DFT results

Crystal; Space group; Method; Theoretical band gap in the photodiode [eV]
monoclinic KO8S2Sc; C2/m; HSE06, without spin-orbit coupling; 6.50